Simulation summary

compound & space group & method & result \\
\hline
gadolinium bismuth gold oxide GdBi$_2$AuO$_6$ & No. 10 & DFT-r2SCAN & absolute local spin moment on Gd including SOC 6.87 μ_B \\
rubidium uranium chloride RbUCl$_4$ & No. 15 & r2SCAN+U & absolute local spin moment on U including SOC 2.51 μ_B; total spin magnetic moment with spin-orbit coupling 2.91 μB per formula unit \\
AcCmN2 & R-3m & DFT-r2SCAN & abs(m$_s$) on Cm (SOC) 6.37 μ_B; total spin magnetic moment with spin-orbit coupling 6.83 μB per formula unit \\
UCu$_2$KBr$_8$ & P$\bar{1}$, no. 2 & r2SCAN+U & absolute local spin moment on Cu including SOC 0.28 μ_B; absolute local spin moment on U including SOC 1.82 μ_B; total spin magnetic moment with spin-orbit coupling 0.91 μB per formula unit \\
potassium osmium oxide KOs$_2$O$_6$ & No. 2 & DFT-r2SCAN & absolute local spin moment on Os including SOC 0.19 μ_B \\
HfFeIrSn intermetallic & No. 216 & DFT-r2SCAN & absolute local spin moment on Fe including SOC 2.18 μ_B \\
YbNiB4 & Pbam & DFT-r2SCAN & absolute local spin moment on Yb including SOC 0.17 μ_B \\
thallium plutonium hafnium sulfide Tl$_3$Pu$_3$HfS$_8$ & No. 166 & r2SCAN+rVV10 & absolute local spin moment on Pu including SOC 4.53 μ_B \\
Pd$_{12}$Pt$_6$Sn intermetallic & No. 148 & DFT-r2SCAN & absolute local spin moment on Pt including SOC 0.00 μ_B; total spin magnetic moment with spin-orbit coupling 0.00 μB per formula unit \\
thallium mercury palladium fluoride TlHg$_2$PdF$_8$ & No. 2 & DFT-r2SCAN & absolute local spin moment on Pd including SOC 0.62 μ_B \\
thallium nickel plutonium oxide Tl$_2$NiPu$_3$O$_{12}$ & No. 12 & DFT-r2SCAN & absolute local spin moment on Ni including SOC 1.52 μ_B; total spin magnetic moment with spin-orbit coupling 5.80 μB per formula unit \\
calcium copper chromium telluride CaCuCrTe$_3$ & No. 11 & r2SCAN+rVV10 & absolute local spin moment on Cr including SOC 3.20 μ_B \\
sodium calcium uranium oxide Na$_3$Ca$_2$UO$_6$ & No. 12 & r2SCAN+U & absolute local spin moment on U including SOC 0.84 μ_B; total spin magnetic moment with spin-orbit coupling 0.95 μB per formula unit \\
sodium calcium plutonium bromide Na$_2$CaPuBr$_8$ & No. 10 & r2SCAN+U & absolute local spin moment on Pu including SOC 3.84 μ_B; total spin magnetic moment with spin-orbit coupling 3.88 μB per formula unit \\
Cl$_4$F$_2$K$_2$W & No. 12 & r2SCAN+U+rVV10 & absolute local spin moment on W including SOC 0.85 μ_B \\
BaNiPuS4 & P-1 & DFT-r2SCAN & absolute local spin moment on Ni including SOC 1.20 μ_B; absolute local spin moment on Pu including SOC 4.03 μ_B \\
PbCo2V2O8 & I41cd & r2SCAN+U & absolute local spin moment on Co including SOC 2.58 μ_B \\
lead nickel protactinium sulfide Pb$_2$NiPaS$_5$ & No. 36 & DFT-r2SCAN & absolute local spin moment on Ni including SOC 0.82 μ_B \\
perovskite KO$_3$U & - & r2SCAN+U & absolute local spin moment on U including SOC 0.87 μ_B \\
KCaPuF6 & P-31c & r2SCAN+U & absolute local spin moment on Pu including SOC 4.24 μ_B; total spin magnetic moment with spin-orbit coupling 4.86 μB per formula unit \\
MnPt$_3$Zn intermetallic & No. 15 & DFT-r2SCAN & absolute local spin moment on Mn including SOC 3.94 μ_B \\
sodium calcium iridium oxide Na$_2$CaIrO$_4$ & No. 10 & DFT-r2SCAN & absolute local spin moment on Ir including SOC 0.42 μ_B \\
Rb2TlNbCl6 & I4/m & r2SCAN+rVV10 & absolute local spin moment on Nb including SOC 1.24 μ_B \\
FeNi$_3$Pt$_4$ intermetallic & No. 139 & DFT-r2SCAN & absolute local spin moment on Fe including SOC 3.42 μ_B; absolute local spin moment on Ni including SOC 0.96 μ_B; absolute local spin moment on Pt including SOC 0.39 μ_B; total spin magnetic moment with spin-orbit coupling 7.51 μB per formula unit \\